Computed values

Ir1 Ni2 Pd1 [R-3m, #166] | r2SCAN | nickel 3d density of states at the Fermi energy per eV per nickel atom: 0.71 | iridium 5d density of states at the Fermi energy per eV per iridium atom: 0.72 | palladium 4d density of states at the Fermi energy per eV per palladium atom: 0.55